Compound & Space group & Theory & Result \\
\hline
V4MnFe2 & P4/mmm & DFT-r2SCAN & unit cell volume 179.8 Å³; number of formula units Z 2 \\
CrRbCl3 & C2/c, monoclinic & r²SCAN+U+rVV10 & unit cell volume (Z = 8) 1039 Å³ \\